Computed values

| Compound | Space group | Functional | Result |
|---|---|---|---|
| triclinic ScMgP$_8$ | P$\bar{1}$, no. 2 | r2SCAN | volume of the unit cell 196.1 Å³; number of atoms in the cell 10; volume per atom 19.61 Å³ |
| hexagonal FeCo$_3$ | P$\bar{6}$m2, no. 187 | MEAM (force field) | conventional cell volume (Z = 1) 44.94 Å³ |
| C15H12ClNO2 | C2 | r2SCAN+rVV10 | volume of the unit cell 1244 Å³; number of atoms in the cell 124; volume per atom 10.03 Å³ |
| orthorhombic TiSnS$_4$ | Imma, no. 74 | SevenNet-0 (machine-learned potential) | conventional cell volume (Z = 4) 535.2 Å³ |
| rhombohedral CsRb$_2$Mo$_3$F$_{12}$ | R$\bar{3}$m, no. 166 | r2SCAN+U | unit cell volume (hexagonal axes, 54 atoms) 1018 Å³; volume per atom 18.85 Å³ |
| Hf2ZrNi4Ge2Si2 | Imm2 | r2SCAN | unit cell volume 315.3 Å³; number of atoms in the cell 22; volume per atom 14.33 Å³ |
| monoclinic Ca$_2$FeN$_2$ | C2/m, no. 12 | r2SCAN | conventional cell volume 312.0 Å³; number of atoms in the cell 20; volume per atom 15.60 Å³ |
| hcp yttrium | P6$_3$/mmc, no. 194 | r2SCAN | cell volume V 67.07 Å³; number of atoms in the cell 2 |